DFT results

## Zr$_{3}$S$_{4}$ (No. 65)
r2SCAN results
magnetic moment: 0.00 μB per formula unit

## K$_{4}$CdAs$_{2}$ (No. 166)
r2SCAN+rVV10 results
magnetic moment: 0.00 μB per formula unit

## Al(SCN)3 (P-31m)
r2SCAN+rVV10 results
magnetic moment: 0.00 μB per formula unit

## Pd$_{3}$VTe$_{4}$ (No. 215)
PBE results
magnetic moment: 0.85 μB per formula unit

## LiYMgN$_{2}$ (No. 156)
r2SCAN results
magnetic moment: 0.00 μB per formula unit

## CeHf$_{7}$O$_{16}$ (No. 1)
r2SCAN results
magnetic moment: 0.00 μB per formula unit

## Sc3Ag4 (I4/mmm)
r2SCAN results
magnetic moment: 0.00 μB per formula unit

## Co$_{2}$Cu$_{2}$Ni (No. 12)
r2SCAN+rVV10 results
remark: another spin order may be lower
magnetic moment: 4.34 μB per formula unit

## SmCu2Sn2 (No. 129)
HSE03 results
remark: other calculations of this phase find no net moment
magnetic moment: 6.02 μB per formula unit

## NiRuP6 (C2/m)
r2SCAN+rVV10 results
magnetic moment: 0.00 μB per formula unit

## Ba$_{7}$Th(BO$_{3}$)$_{6}$ (No. 148)
r2SCAN results
magnetic moment: 0.00 μB per formula unit

## Ag$_{3}$Cr$_{3}$TiS$_{8}$ (No. 8)
r2SCAN results
magnetic moment: 0.00 μB per formula unit